First-principles data

crystal	space group	method	formation energy per atom [eV atom⁻¹]
C14H10F4N2O4	P-1	r²SCAN+rVV10	-0.50
InO$_{2}$Sb	R$\bar{3}$m	GGA-PBEsol	-1.23
Ca$_{2}$PtRhSn$_{4}$	Amm2	r²SCAN	-0.74
BaW2O6	C2/m	r²SCAN+U	-2.47